r2SCAN+U+rVV10 run on CoCsI4K (P21/m, #11) finished: largest spin moment within a sphere = 2.57 μB
r2SCAN+U run on Cs2TlFeF6 (Fm-3m) finished: largest spin moment within a sphere = 4.08 μB
r2SCAN+U run on Ba3Fe2Ga2Al2O12 (P21) finished: largest spin moment within a sphere = 3.76 μB, mean spin splitting in the top 1 eV of filled states = 0.012 eV, mean spin splitting in the bottom 1 eV of empty states = 0.002 eV, best other order less best altermagnet = 0.0 meV per magnetic atom
DFT-r2SCAN run on Au2MoPd5 (I4/mmm, #139) finished: largest spin moment within a sphere = 0.88 μB